Computed values

formula; symmetry; functional; remark; result
tetragonal In3P2Sb; I-4m2; SevenNet-0 (machine-learned potential); -; volume of the conventional unit cell (12 atoms) 355.0 Å³
trigonal Nb10Ga7; P-31m; PBEsol; -; "volume of the conventional unit cell 280.5 Å³; number of formula units Z 1; volume per atom 16.50 Å³"
K2TlAsCl6; R3; HSE06; doubtful: the cell may not be fully relaxed; "volume of the conventional unit cell (hexagonal axes, Z = 3) 966.5 Å³; volume per atom 32.22 Å³"
monoclinic MnAu4; C2/m; HSE06; not the ground state; volume of the conventional unit cell (Z = 2) 173.4 Å³